Computed values

Task: estimate the r2SCAN+rVV10 result for CsInBr4 (space group Pnma, No. 62).
Answer: net magnetization 0.0 Bohr magnetons per atom